Calculated properties

Lu1 N3 Zr2 (P-3m1)
functional: optB88-vdW
cell volume (Z = 1): 75.31 Å³
volume per atom: 12.55 Å³

BaHf(BO3)2 (R-3)
functional: r2SCAN
cell volume (hexagonal axes): 390.6 Å³
number of atoms in the cell: 30
volume per atom: 13.02 Å³

Tl3Pb (Pm-3m)
functional: r2SCAN
cell volume (4 atoms): 120.6 Å³

Ag1 Co1 Mg2 (P4/mmm)
functional: LAK
cell volume (4 atoms): 65.11 Å³